First-principles data

According to r2SCAN+rVV10, BiCuP2Se6 (space group R-3) has a Bi RMS displacement per axis at 298 K of 0.138 Å, a Cu RMS displacement per axis at 298 K of 0.169 Å, a P RMS displacement per axis at 298 K of 0.125 Å and a Se RMS displacement per axis at 298 K of 0.145 Å.

According to r²SCAN, trigonal K2Sn2Si2O7 (space group #164) has a K RMS displacement per axis at 298 K of 0.122 Å, a Sn RMS displacement per axis at 298 K of 0.088 Å, a Si RMS displacement per axis at 298 K of 0.078 Å and an O RMS displacement per axis at 298 K of 0.104 Å.